Sr2BiVO6 in Cmc21 by r²SCAN -> rms displacement along one axis at 0 K (Sr) 0.042 Å, rms displacement along one axis at 0 K (Bi) 0.032 Å, rms displacement along one axis at 0 K (V) 0.041 Å, rms displacement along one axis at 0 K (O) 0.064 Å
monoclinic In2Cu2SiS6 in Cc by r²SCAN -> bulk modulus 48 GPa
Cs(110) [Im-3m]/Bi2Se3O10(110) [C2/c] stack by r2SCAN+rVV10 -> shortest distance across 2.77 Å, interface dipole -2.55 eV
monoclinic Ni2Mg3La3 in C2/m by r²SCAN -> formation energy -0.19 eV/atom